Simulation summary

Within r2SCAN meta-GGA, Zn4Ir4Ba3 [I-43m] is found to have a C11 of 128 GPa, a C12 of 59.4 GPa and a C44 of 47.0 GPa.
ZrFeF6 [P-1] was studied in r2SCAN+U, where its C11 equals 26.2 GPa, its C12 equals -14.8 GPa, its C13 equals 11.1 GPa, its C22 equals 26.4 GPa, its C23 equals 8.8 GPa and its C33 equals 44.9 GPa.
C10H16ClN [P21] was studied in r2SCAN+rVV10, where its C11 equals 16.4 GPa, its C12 equals 7.5 GPa, its C13 equals 5.8 GPa, its C22 equals 14.9 GPa, its C23 equals 7.4 GPa and its C33 equals 16.9 GPa.
Mg3SrSiN4 [I4_1/a] was studied in r2SCAN meta-GGA, where its C11 equals 218 GPa, its C12 equals 73.4 GPa, its C13 equals 84.4 GPa, its C33 equals 246 GPa, its C44 equals 82.5 GPa and its C66 equals 97.7 GPa.
Within r2SCAN meta-GGA, Pt5LaGe2 [Immm] is found to have a C44 of 37.5 GPa, a C55 of 56.6 GPa and a C66 of 36.3 GPa.
C4H14Br4N2Pd [P2_1/c] was studied in r2SCAN+rVV10, where its C44 equals 11.8 GPa, its C55 equals 11.8 GPa, its C66 equals 7.2 GPa, its C15 equals -4.9 GPa, its C25 equals -1.3 GPa and its C35 equals 0.6 GPa.
Within r2SCAN meta-GGA, HfZnMgO4 [Imma] is found to have a C44 of 100 GPa, a C55 of 86.1 GPa and a C66 of 56.5 GPa.
HfZnN2 [I-42d] was studied in r2SCAN meta-GGA, where its C11 equals 186 GPa, its C12 equals 131 GPa, its C13 equals 136 GPa, its C33 equals 225 GPa, its C44 equals 75.4 GPa and its C66 equals 70.6 GPa.
Within r2SCAN meta-GGA, NiBaGe [Pnma] is found to have a C11 of 65.4 GPa, a C12 of 17.2 GPa, a C13 of 33.1 GPa, a C22 of 150 GPa, a C23 of 20.6 GPa and a C33 of 74.7 GPa.
patronite VS4 [C2/c] was studied in r2SCAN+rVV10, where its C44 equals 6.5 GPa, its C55 equals 25.3 GPa, its C66 equals 7.6 GPa, its C15 equals 32.4 GPa, its C25 equals 0.1 GPa and its C35 equals 8.0 GPa.
RuV3Hf2 [R-3m] was studied in r2SCAN meta-GGA, where its C11 equals 254 GPa, its C12 equals 140 GPa, its C13 equals 153 GPa, its C33 equals 285 GPa, its C44 equals 64.0 GPa and its C14 equals 5.9 GPa.
In2ZnCa [Cmcm] was studied in r2SCAN meta-GGA, where its C44 equals 8.1 GPa, its C55 equals 41.1 GPa and its C66 equals 19.5 GPa.
Ga2ZnCu2Pt2 [C2/m] was studied in r2SCAN meta-GGA, where its C46 equals -0.8 GPa.
PdMn2N [R-3m] was studied in r2SCAN meta-GGA, where its C11 equals 231 GPa, its C12 equals 73.7 GPa, its C13 equals 96.9 GPa, its C33 equals 283 GPa, its C44 equals 68.3 GPa and its C14 equals 23.2 GPa.
Cu5Pd6Ge [Cmmm] was studied in r2SCAN meta-GGA, where its C44 equals 96.2 GPa, its C55 equals 92.6 GPa and its C66 equals 6.2 GPa.
InSb2Se [Pm] was studied in r2SCAN+rVV10, where its C46 equals 0.4 GPa.
Within r2SCAN meta-GGA, Y4Co4Al [C2/m] is found to have a C44 of 25.6 GPa, a C55 of 28.8 GPa, a C66 of 33.1 GPa, a C15 of -1.5 GPa, a C25 of -2.9 GPa and a C35 of -4.5 GPa.
Ti2Si3 [Fmmm] was studied in r2SCAN meta-GGA, where its C44 equals 134 GPa, its C55 equals 92.8 GPa and its C66 equals 120 GPa.
Within r2SCAN meta-GGA, RuO5P [C2/c] is found to have a C11 of 314 GPa, a C12 of 50.1 GPa, a C13 of 124 GPa, a C22 of 65.9 GPa, a C23 of 24.1 GPa and a C33 of 285 GPa.
Cu3GaAl2Se6 [C2] was studied in r2SCAN meta-GGA, where its C46 equals 0.0 GPa.
Within r2SCAN meta-GGA, ZnBa2B6O12 [P-1] is found to have a C45 of -1.1 GPa, a C46 of 1.8 GPa and a C56 of 2.9 GPa.
Within r2SCAN meta-GGA, Sc8RhGa2 [C2/m] is found to have a C44 of 48.2 GPa, a C55 of 25.3 GPa, a C66 of 48.5 GPa, a C15 of -3.6 GPa, a C25 of -0.4 GPa and a C35 of 9.3 GPa.
C16H20N8O8Zn [P-1] was studied in r2SCAN+rVV10, where its C45 equals 5.9 GPa, its C46 equals 9.8 GPa and its C56 equals 4.3 GPa.
Hf3Zr2Al [Cmmm] was studied in r2SCAN meta-GGA, where its C11 equals 150 GPa, its C12 equals 84.7 GPa, its C13 equals 79.9 GPa, its C22 equals 147 GPa, its C23 equals 84.8 GPa and its C33 equals 142 GPa.